First-principles data

r²SCAN gives BaRuIrAs2 (I-4m2) a magnetic moment of 0.00 μB/formula unit.

r²SCAN predicts that Cd4SiS6 (Cc) has a magnetic moment of 0.00 μB/formula unit.

r²SCAN gives NiCu2Au (P4/mmm) (remark: the magnetic order is undecided) a magnetic moment of 0.09 μB/formula unit.

r²SCAN gives ScZr3C4 (Pm-3m) a magnetic moment of 0.00 μB/formula unit.

r2SCANh gives HgCd8Be7O16 (I-4) a magnetic moment of 0.00 μB/formula unit.

PBE+U gives BiMnO3 (Pnma) a magnetic moment of 4.0 μB/formula unit.

r²SCAN predicts that Ca2EuN2 (P-3m1) (remark: the magnetic order is undecided) has a magnetic moment of 7.0 μB/formula unit.

r²SCAN gives ScTiS3 (R-3) (remark: the magnetic order is undecided) a magnetic moment of 0.00 μB/formula unit.

r2SCAN+rVV10 predicts that Ba5H2Se3F10 (P1) has a magnetic moment of 0.00 μB/formula unit.

r²SCAN gives Sr2Cr2SiO7 (P21) a magnetic moment of 0.00 μB/formula unit.

rev-vdW-DF2 predicts that MoReTe4 (P-6m2) has a magnetic moment of 0.42 μB/formula unit.

r²SCAN predicts that TiCoBe2 (F-43m) has a magnetic moment of 0.00 μB/formula unit.